{"formula": "InGa3P4", "sg": "P-43m", "case": "on the lattice of InGa3As4", "xc": "HSE06", "theoretical band-gap energy [eV]": 1.33}